Simulation summary

Task: estimate the r2SCAN+SOC result for rhombohedral Ba1 I6 Rb1 Sr1 Tl1 in R3, No. 146.
Answer: unit-cell volume (hexagonal axes, 30 atoms) 1550 Å³

Q: What does mBEEF give for hexagonal B1 Na1 Pt3 in P6/mmm, No. 191?
A: The unit-cell volume (Z = 2) is 143.0 Å³.

Task: estimate the r2SCAN result for CsBa2(N3)5 in Pnma.
Answer: unit-cell volume 1262 Å³ and number of atoms in the cell 72

Task: estimate the HSE06 result for orthorhombic Ag1 F7 Hg1 Na2 in Imma, No. 74.
Answer: unit-cell volume (44 atoms) 655.6 Å³

Q: What does r2SCAN+rVV10 give for Ba2Fe2O5 in I-42m?
A: The unit-cell volume (18 atoms) is 262.3 Å³.

Task: estimate the PET-OMat-S (machine-learned potential) result for RbO in P-62m.
Answer: unit-cell volume 265.4 Å³, number of atoms in the cell 12 and volume per atom 22.12 Å³

Task: estimate the r2SCAN result for Pd6GeSb2 in P-62m.
Answer: unit-cell volume 150.7 Å³ and number of atoms in the cell 9

Q: What does MACE-MPA-0 (machine-learned potential) give for KLaHf2O6 in I-42m?
A: The unit-cell volume is 276.3 Å³ and the number of formula units Z is 2.

Task: estimate the r2SCAN result for cubic Al12 Cu12 Mg5 in I-43m, No. 217.
Answer: unit-cell volume (Z = 2) 824.8 Å³

Q: What does PBEsol give for KMo2O4 in Fd-3m (remark: not the ground state)?
A: The unit-cell volume (56 atoms) is 777.9 Å³.

Task: estimate the r2SCAN result for orthorhombic Al1 O6 Y3 in Pnnm, No. 58.
Answer: unit-cell volume (Z = 4) 459.2 Å³ and volume per atom 11.48 Å³

Q: What does PBEsol give for tetragonal Ir1 Ru1 Sr4 in P4/mmm, No. 123?
A: The unit-cell volume (6 atoms) is 181.1 Å³.

Q: What does r2SCAN give for NaAlF4 in C2?
A: The unit-cell volume (36 atoms) is 480.6 Å³.

Task: estimate the r2SCAN result for tetragonal Al1 W9 in P4/m, No. 83.
Answer: unit-cell volume 157.8 Å³ and number of formula units Z 1

Task: estimate the EAM (force field) result for orthorhombic Ta1 W3 in Immm, No. 71.
Answer: unit-cell volume 130.4 Å³, number of atoms in the cell 8 and volume per atom 16.30 Å³

Task: estimate the r2SCAN result for YBiC3N6 in Cm.
Answer: unit-cell volume (22 atoms) 293.4 Å³

Q: What does LDA give for cubic Mg2 Sb1 in Fm-3m, No. 225?
A: The unit-cell volume (12 atoms) is 332.1 Å³.

Q: What does BEEF-vdW give for LiAlSe2 in I-42d?
A: The unit-cell volume is 379.0 Å³, the number of formula units Z is 4 and the volume per atom is 23.69 Å³.

Q: What does r2SCAN give for rhombohedral Li2 O6 W1 Zr1 in R3, No. 146?
A: The unit-cell volume (hexagonal axes) is 322.1 Å³ and the number of atoms in the cell is 30.

Task: estimate the PET-OMat-S (machine-learned potential) result for trigonal Al1 In1 N4 Y2 in P3m1, No. 156.
Answer: unit-cell volume (8 atoms) 127.2 Å³

Q: What does MACE-MPA-0 (machine-learned potential) give for triclinic B16 Cr1 Mo2 W1 in P-1, No. 2?
A: The unit-cell volume (20 atoms) is 167.0 Å³.

Task: estimate the r2SCAN result for hexagonal Au1 Ge2 In6 in P-62m, No. 189.
Answer: unit-cell volume (Z = 1) 212.1 Å³

Q: What does r2SCAN give for tetragonal Ag1 Co4 Sc5 in P4/mmm, No. 123?
A: The unit-cell volume is 164.3 Å³, the number of formula units Z is 1 and the volume per atom is 16.43 Å³.

Q: What does PBE give for hexagonal cupric oxide in P6_3mc, No. 186?
A: The unit-cell volume is 46.90 Å³ and the number of atoms in the cell is 4.